* YScAs (I4/mmm): r2SCAN log moment slope with log volume 1.83, hydrostatic bulk modulus 79.4 GPa
* neodymium metaborate (C2/c), mobile holes (h⁺): HSE06 Seebeck coefficient at 600 K (doping 1e+18 per cm³) 747 μV/K, Seebeck coefficient at 600 K (doping 1e+19 per cm³) 548 μV/K, Seebeck coefficient at 600 K (doping 1e+20 per cm³) 352 μV/K, Seebeck coefficient at 600 K (doping 1e+21 per cm³) 166 μV/K
* Na2PuBr5 (Cmcm): r2SCAN+rVV10 hole mass (along a) 27 m_e
* HfO2 (Pca21), N on O's site next to Si on Hf's site: r2SCAN (remark: some electrons of N_O–Si_Hf(-3) may be the host's own; N_O–Si_Hf(-6) may not be converged; some electrons of N_O–Si_Hf(-6) may be the host's own) transition level above valence band (-3/-6) 4.95 eV
* h-BN (P63/mmc), Be on B's site next to a vacancy of B: HSE06 (remark: Be_B–v_B(-4) may not be converged; Be_B–v_B can rearrange into a lower defect; shallow levels aren't counted) lowest stable charge -4 e
* Y3TeI7 (P3m1): r2SCAN+rVV10 mean electron mass 1.30 electron masses
* Nb3AuC (Cmcm): r2SCAN elastic constant (C11) 276 GPa, elastic constant (C12) 166 GPa, elastic constant (C13) 194 GPa, elastic constant (C22) 275 GPa, elastic constant (C23) 144 GPa, elastic constant (C33) 341 GPa
* Sr3CaMnO6 (R-3c): r2SCAN+U rms displacement at 298 K (O, c) 0.074 Å, rms displacement at 298 K (O, perpendicular to c) 0.080 Å
* sodium hexafluoroniobate(V) (Fm-3m), in the InNbF6 lattice: G0W0+BSE binding energy of the lowest direct exciton 5.145 eV, energy of the lowest bright exciton 7.038 eV, refractive index at 589 nm with excitons 1.283
* LiNbO3-type PbZnO3, electrons as charge carriers: r2SCAN + SOC (remark: The undoped crystal's own electrons and holes change the coefficient by 10 μV/K or more up to 10¹⁸ per cm³ at 300 K, up to 10¹⁹ at 600 K and up to 10¹⁹ at 900 K, and the second set's often at heavier doping and lower temperature too. Those values hang on the gap, and on giving electrons and holes the same relaxation time. r2SCAN usually makes a gap too narrow. HSE06 gives these bands a gap of 1.19 eV) highest power factor over relaxation time (300 K) 1.7 ×10¹⁰ W/(m K² s), highest power factor over relaxation time (600 K) 4.4 ×10¹⁰ W/(m K² s), highest power factor over relaxation time (900 K) 7.5 ×10¹⁰ W/(m K² s)
* VCo6Ge (P4/mmm), (001)-plane biaxial strain: -1%: PBEsol+DMFT computed band gap 0.00 eV
* YBi3O6 (R-3), (11-20)-oriented surface: r2SCAN surface energy 0.32 J/m²
* Sc2GaAlTe6 (Cm), hydrogen interstitial: r2SCAN, against HSE06's band edges defect's donor level, below the conduction-band bottom 0.50 eV, defect's deepest level, from the nearer band edge 0.40 eV, defect's acceptor level, above the valence-band top 0.40 eV, formation energy of interstitial H⁺ at the valence-band top 0.75 eV
* KCuNiF6 (Ima2): r2SCAN+U energy of formation -2.24 eV per atom
* Li4CuZnGa2 (P-4m2): r2SCAN electrons per atom (filled shells, Cu 3d) 9.7, band centre from the Fermi level (filled shells, Cu 3d) -3.04 eV, electrons per atom (filled shells, Zn 3d) 10, band centre from the Fermi level (filled shells, Zn 3d) -7.36 eV, electrons per atom (filled shells, Ga 4s) 1.4, band centre from the Fermi level (filled shells, Ga 4s) -6.33 eV
* Rb6AlSb3 (P21/m): r2SCAN+rVV10 isochoric specific heat at 298 K 0.269 J/(g K)
* BaLaMgRuO6 (R3): r2SCAN density 6.52 g/cm³, energy above competing phases 15 meV/atom, cohesive energy 5.75 eV/atom
* Y6Sn2BiSe3 (C2/m): r2SCAN+rVV10 states at Fermi level with spin-orbit coupling 0.22 per eV per atom
* KNa3WO5 (C2/m): r2SCAN bulk over shear modulus 2.11, longitudinal sound speed 4.60 km/s, transverse sound speed 2.48 km/s, mean sound speed 2.77 km/s, Debye temperature 337 K, minimum lattice thermal conductivity 0.89 W/(m K)
* Ta3SBr7 (Cm), chlorine at the bromine position, 4b site (0.18, 0.25, 0.27), under growth conditions most favorable to the defect: r2SCAN+rVV10 with HSE06 band edges formation energy with Fermi level at valence band top (charge 0) 0.01 eV
* Ca4BiNTe (Cmcm), for T = 300 K: r2SCAN+rVV10 frequency below which heat is carried in 100 nm grains (50%) 52 cm-1, frequency below which heat is carried in 100 nm grains (90%) 284 cm-1
* Al5Sb3Te3 (Pmm2): r2SCAN+rVV10 and r2SCAN elastic constant (C11) 87.3 GPa, elastic constant (C12) 13.2 GPa, elastic constant (C13) 28.0 GPa, elastic constant (C22) 86.1 GPa, elastic constant (C23) 28.6 GPa, elastic constant (C33) 60.7 GPa
* LiAmSiO4 (P21/c): r2SCAN energy above hull 12 meV/atom, cohesive energy 5.85 eV/atom, density 6.37 g/cm³, formation energy with spin-orbit coupling -3.024 eV/atom
* Cu2HfS3 (P2_1/m): r2SCAN bulk over shear modulus 2.18, longitudinal sound speed 4.04 km/s, transverse sound speed 2.15 km/s, mean sound speed 2.40 km/s, Debye temperature 268 K, minimum lattice thermal conductivity 0.65 W/(m K)
* Cu12Mo3O16(SO4)5 (Pm): r2SCAN+U bulk modulus 78 GPa
* L12 Zr3Al, (100)-oriented surface: BEEF-vdW, on RPBE's structures adsorption energy of H by BEEF-vdW -0.93 eV
* Cu2ZnSiSe4 (Pmn21), Si 2p3/2 core level: HSE06 binding energy from the valence band top 100.78 eV
* C4H6Ag2Mo4N6O13 (P-1): r2SCAN+rVV10 elastic constant (C24) -7.1 GPa, elastic constant (C25) 12.2 GPa, elastic constant (C26) -20.8 GPa, elastic constant (C34) -2.5 GPa, elastic constant (C35) 22.8 GPa, elastic constant (C36) -9.5 GPa
* YCu2In (Pmma): r2SCAN resistivity times mean free path along worst axis 23.3 ×10⁻¹⁶ Ω m²
* Ba6S5F (C2/m): r2SCAN+rVV10 states at the Fermi level 0.23 per eV per atom
* Hf3Cu4Ge2 (P-62m): r2SCAN absorption of a small sphere in water (400 to 700 nm) 12 μm²/μm³, absorption of a small sphere in water (700 to 1350 nm) 5.0 μm²/μm³
* Ba3In2Ge2 (Immm): r2SCAN bulk modulus 34 GPa